First-principles data

Crystal	Symmetry	Functional	Bulk modulus [GPa]
hexagonal Sn6SiO8	P6_3mc, no. 186	DFT-r2SCAN	39